orthorhombic DyCl₃(001) on a monoclinic HfS₃(001) substrate / r2SCAN+rVV10 with HSE06 band edges (remark: 4f levels left out) / valence offset (film less substrate) -2.01 eV / conduction offset (film less substrate) 0.84 eV
cubic K₃OI(110) on a cubic BaSnO₃(110) substrate / r2SCAN+rVV10 with HSE06 band edges / valence offset (film less substrate) 2.53 eV / conduction offset (film less substrate) 2.30 eV